ZnGaGeN3 (Cc) was studied in HSE06 hybrid DFT, where its net moment equals 0.00 μB/atom.

orthorhombic Al3NdSrO7 (No. 35) was studied in r2SCAN meta-GGA (remark: 4f levels left out), where its energy above hull equals 6 meV/atom and its density equals 4.41 g/cm³.